[r²SCAN] W9Si [P4/mbm]: unit cell volume (80 atoms) = 1256 Å³, volume per atom = 15.70 Å³
[r²SCAN+rVV10] wolframite WNiO4 (remark: not the ground state): unit cell volume (12 atoms) = 125.9 Å³, volume per atom = 10.49 Å³